Simulation summary

AsBaGa [P3m1] by r²SCAN+rVV10 -> zz component of the Ba electric-field-gradient tensor in its principal axis system 2.57 ×10²¹ V/m², asymmetry parameter of the electric field gradient at Ba 0.00, abs(C_Q) for Ba 14.6 MHz, position of the highest-frequency peak in the barium NQR spectrum 7.32 MHz, zz component of the Ga electric-field-gradient tensor in its principal axis system -5.01 ×10²¹ V/m², asymmetry parameter of the electric field gradient at Ga 0.00
Ga2LaYZn2 [P3m1] by r²SCAN -> zz component of the La electric-field-gradient tensor in its principal axis system -2.73 ×10²¹ V/m², asymmetry parameter of the electric field gradient at La 0.00, abs(C_Q) for La 13.6 MHz, position of the highest-frequency peak in the lanthanum NQR spectrum 2.92 MHz, zz component of the Y electric-field-gradient tensor in its principal axis system -1.98 ×10²¹ V/m², asymmetry parameter of the electric field gradient at Y 0.00